At the r²SCAN+rVV10 level, AgBi2O2I3 in P21/m shows a unit cell volume of 434.6 Å³, a number of formula units Z of 2 and a volume per atom of 27.16 Å³.

According to CHGNet 0.3.0 (machine-learned potential), Au3O in P-31m has a unit cell volume (Z = 2) of 131.7 Å³ and a volume per atom of 16.47 Å³.

At the DFT-r2SCAN level, Cu13Au2 in P-1 shows a unit cell volume (15 atoms) of 185.1 Å³.

According to DFT-PBE, ThUAl4 in F-43m has a unit cell volume (24 atoms) of 493.0 Å³.

At the HSEsol level, LiNO3 in R-3c shows a unit cell volume (hexagonal axes, Z = 6) of 278.4 Å³.

According to PET-MAD-S 1.6 (machine-learned potential), arsenopyrite-type rhodium diphosphide in P21/c (remark: doubtful: it relaxed to a cell whose proportions differ from the given one's by over 8%) has a unit cell volume (12 atoms) of 182.4 Å³.

According to DFT-PBEsol, NiCo2CuAl4 in R-3m has a unit cell volume (hexagonal axes, 24 atoms) of 282.7 Å³.

According to DFT-PBEsol, Ba2Ta2O7 in Imma has a unit cell volume of 643.2 Å³ and a number of formula units Z of 4.

According to SevenNet-l3i5+D3(BJ) (machine-learned potential), ZnIn2Te4 (zinc indium telluride) in R3m has a unit cell volume (hexagonal axes, 21 atoms) of 679.5 Å³.

At the r²SCAN+rVV10 level, KMnSe2 in P-1 shows a unit cell volume of 228.6 Å³ and a number of atoms in the cell of 8.

At the vdW-DF2 level, Hf3Mn2Ag in P4/mmm shows a unit cell volume (Z = 1) of 109.8 Å³ and a volume per atom of 18.29 Å³.

According to DFT-PBE, PtNiCu2Al4 in Pmm2 has a unit cell volume (8 atoms) of 107.5 Å³.

At the DFT-PBEsol level, MgAl in R-3m shows a unit cell volume (hexagonal axes) of 114.9 Å³ and a number of formula units Z of 3.

At the DFT-r2SCAN level, LiCd2GaSe3S in P1 shows a unit cell volume of 403.6 Å³, a number of formula units Z of 2 and a volume per atom of 25.23 Å³.

At the PET-OMat-S (machine-learned potential) level, TaAl2 in Cmmm shows a unit cell volume of 194.8 Å³ and a number of atoms in the cell of 12.

At the DFT-HSE06 level, TaRhNi2 in I4/mmm shows a unit cell volume (8 atoms) of 102.3 Å³ and a volume per atom of 12.79 Å³.

At the DFT-HSE06 level, Ca2H3Br in P-3m1 shows a unit cell volume of 90.72 Å³ and a number of formula units Z of 1.

At the DFT-PBEsol level, MgYGaGe2 in P3m1 shows a unit cell volume (Z = 1) of 106.3 Å³.

At the DFT-PBEsol level, PdNiAuZn in P4/nmm shows a unit cell volume (Z = 2) of 109.9 Å³.

At the PET-OMat-S+D3(BJ) (machine-learned potential) level, K2Li2SnTe4 in C222 shows a unit cell volume (Z = 2) of 583.9 Å³.

At the DFT-PBE level, HfZrWN3 in C2 shows a unit cell volume of 136.3 Å³ and a number of formula units Z of 2.

According to DFT-r2SCAN, Pt2Al3 in P-3m1 has a unit cell volume (5 atoms) of 80.20 Å³ and a volume per atom of 16.04 Å³.

According to DFT-r2SCAN, MnPd6Zn5 in Cmmm has a unit cell volume of 338.2 Å³ and a number of formula units Z of 2.

At the r²SCAN+D3(BJ) level, Pt2S3 (platinum sesquisulfide) in R-3m shows a unit cell volume (hexagonal axes) of 535.9 Å³ and a number of atoms in the cell of 30.

At the DFT-r2SCAN level, Pb2MgWO6 in Fm-3m shows a unit cell volume (Z = 4) of 506.4 Å³.

At the revPBE level, zinc-blende SiGe in F-43m shows a unit cell volume of 182.9 Å³ and a number of atoms in the cell of 8.

At the r²SCAN+rVV10 level, ordered Hg0.25Zn0.75O in I-4m2 shows a unit cell volume (16 atoms) of 220.8 Å³.

According to DFT-HSE06, Si (silicon) has a unit cell volume (8 atoms) of 160.4 Å³.

According to PET-OMAD-S (machine-learned potential), In3AsSb2 in P3m1 has a unit cell volume of 194.6 Å³ and a number of atoms in the cell of 6.

At the DFT-PBE level, InGa2AlP4 in Cm shows a unit cell volume of 357.5 Å³ and a number of formula units Z of 2.

At the DFT-r2SCAN level, Cu2In4SbPTe4 in C222 shows a unit cell volume of 727.0 Å³ and a number of formula units Z of 2.

According to DFT-r2SCAN, LaFe2Al3 in P6/mmm has a unit cell volume (Z = 1) of 107.3 Å³.